Computed values

- BaSrCa₄P₂Sb₂ (space group I4mm): SevenNet-l3i5 (machine-learned potential) V/N 37.9 Å^3/atom
- LiMn2O2(PO4)2 (space group P1): r2SCAN+U electron effective mass along the c axis 1.6 m_e, electron effective mass perpendicular to the ac plane 41 m_e
- CsRbPb₂Br₆ (space group Pmn2₁): MACE-MPA-0 (machine-learned potential) Hill-averaged shear modulus G_H 5.22 GPa, aggregate Young's modulus Y (VRH) 13.61 GPa, highest phonon frequency at q = 0 for the cell used in the calculation 158.2 cm⁻¹, enthalpy of mixing ΔH_mix from the Pnma end members CsPbBr₃ and RbPbBr₃ 0.608 meV atom⁻¹, ν (Hill average) 0.303, longitudinal sound speed in the polycrystalline material 1.992 km s⁻¹
- BaTa₅O₈ (space group P4/m): r2SCAN plasma frequency ω_p 2.42 eV, Fermi velocity v_F (rms) 4.77 ×10⁵ m/s, ρ·λ 41.6 ×10⁻¹⁶ Ω m², ħω_p,min 2.12 eV, maximum plasma frequency 2.94 eV, ρλ along the most favorable axis 33.7 ×10⁻¹⁶ Ω m²
- KSrTbBr₆ (space group P-31c): HSE06 (remark: 4f levels left out) calculated minimum direct band gap 5.74 eV
- CdSb (space group Pbca): r2SCAN+rVV10 electron effective mass for density of states calculations 0.65 m_e, effective DOS N_c (T = 300 K) 1.3e+19 cm^-3, CB1–CB2 separation 0.28 eV, m_h* 0.23 m_e, hole DOS effective mass 0.44 m_e, effective valence band density of states (300 K) 7.4e+18 cm^-3; vs experiment: hole mass = 0.1 m_e (300 K)
- Sc₃Ru₂Au (space group P4/mmm), neutral C at an interstitial site, supercell of 24 atoms: PBEsol near-Fermi-level density of states (DOS, window half-width ≈ 0.4 eV) 0.480 states/eV per atom
- orthorhombic Sr₂Si, for T = 300 K: r2SCAN percentage ratio of third-order to harmonic forces under classical thermal sampling 18, percentage share of four-phonon interactions in the scattering of heat-conducting phonons 10, Wigner coherence term as a percentage of total κ_L 9
- Ba₂SeICl (space group P3m1): r2SCAN + spin-orbit coupling spin splitting of the valence band 57 meV, spin-splitting coefficient α_VB 0.32 eV Å, conduction-band spin splitting 0.00 meV, linear spin-splitting coefficient of the conduction band 0.05 eV Å
- NaPbIn₂Br₆ (space group R3): r2SCAN+rVV10 occupation n_4p per Br atom 5.4, occupied Br 4p band center relative to the valence band maximum -3.54 eV
- Ba₂Au₄GaSn₃ (space group P-4m2): r2SCAN hyperbolic spectral bandwidth Δ(ħω) 0.00 eV, average interband ε₂ between 800 and 2500 nm 26
- CaMo6S8 (space group R-3), (01-12) surface, ending in half a plane of S over Mo: r2SCAN work function 5.17 eV